Computed values

With revTPSS, we obtain for Ag3P11 (Cm) (at 1.5 GPa) a conduction-band effective mass of 0.46 m0.
With HSEsol, we obtain for ordered Mg0.2Zn0.8S0.6Te0.4 (R3m) a conduction-band effective mass of 0.18 m0.
With r²SCAN, we obtain for Ga2SrBa2O6 (I4/mmm) a conduction-band effective mass of 0.40 m0.
With r²SCAN+rVV10, we obtain for C9H21Bi (Pc) a conduction-band effective mass of 1.50 m0.
With r²SCAN+rVV10, we obtain for RbCsGeSeS2 (C2/m) a conduction-band effective mass of 1.50 m0.
Calculations on Sr6PtC2N7 (P21212) with r²SCAN yield a conduction-band effective mass of 33.00 m0.
With r²SCAN+rVV10, we obtain for PuO5N (Imm2) a conduction-band effective mass of 4.50 m0.
With MS1, we obtain for La6MoO12 (R-3) (remark: doubtful) a conduction-band effective mass of 5.79 m0.